compound & symmetry & theory & result \\
\hline
Mg2 O3 Zn1 & P3m1 & r²SCAN & unit cell volume (12 atoms) 141.6 Å³; volume per atom 11.80 Å³ \\
Cd1 Mo1 O6 Sr2 & I4/m & r²SCAN & unit cell volume (Z = 2) 271.3 Å³ \\
rock-salt AgBr & Fm-3m & optB86b-vdW & unit cell volume (8 atoms) 190.2 Å³ \\
MgZn2Cl6 & C2/m & rVV10 & unit cell volume 391.7 Å³; number of formula units Z 2 \\
MgBeZn4Se2Te4 & Cm & GGA-PBEsol & unit cell volume (Z = 2) 613.7 Å³ \\
GaBiS & C2/m & r2SCAN+D3(BJ) & unit cell volume (12 atoms) 323.6 Å³ \\
Au4 Ti1 & I4/m & SCAN & unit cell volume (10 atoms) 165.0 Å³ \\
Ga3 Re1 & P4$_2$/mnm & r²SCAN & unit cell volume 294.2 Å³; number of atoms in the cell 16 \\
As2 Ba1 Cu2 & I4/mmm & r2SCAN+D3(BJ) & unit cell volume (Z = 2) 202.5 Å³ \\
In5NSb4 & R3m & DFT-LDA & unit cell volume (hexagonal axes) 892.0 Å³; number of atoms in the cell 30 \\
Cu1 Pd1 Sr1 & Imma & r2SCAN+rVV10 & unit cell volume 228.7 Å³; number of formula units Z 4 \\
Cu1 Po2 Rb2 & Ibam & r²SCAN & unit cell volume (Z = 4) 807.1 Å³ \\
Mo1 N2 Ti1 & P$\bar{3}$m1 & RPBE & unit cell volume 40.24 Å³; number of formula units Z 1 \\
ottemannite Sn$_2$S$_3$ & - & HSE06+D3 & unit cell volume (Z = 4) 446.0 Å³ \\
Al4 Ca3 Pt4 & I$\bar{4}$3m & r²SCAN & unit cell volume 454.3 Å³; number of atoms in the cell 22; volume per atom 20.65 Å³ \\
AgBiP2Se6 & R-3 & r2SCAN+rVV10 & unit cell volume (hexagonal axes, Z = 6) 1540 Å³ \\